1. PdSe2O5 (C2/c, no. 15), interstitial O: r2SCAN+rVV10 with HSE06 band edges unpaired electrons (charge -1) 1, unpaired electrons (charge -2) 0.00
2. (114)-oriented MnGa surface (I41/amd, no. 141): r2SCAN surface energy 1.37 J/m2
3. SrCa3(CO3)4 (R32, no. 155): r2SCAN largest electrons' part of the Pockels coefficient 0.74 pm/V
4. KTlSn2Br6 (R3, no. 146), 119Sn Mössbauer spectrum: r2SCAN+rVV10 mean isomer shift against CaSnO3 or SnO2 3.85 mm/s